Calculated properties

Rb2C2O4 [P21/c] by r2SCAN → ⟨V_Bader⟩(Rb) 26.0 Å3, ⟨V_Bader⟩(C) 4.7 Å3, ⟨V_Bader⟩(O) 18.1 Å3
Li3CuNi2O6 [C2/m] by r2SCAN+U → net magnetization 0.00 μB/atom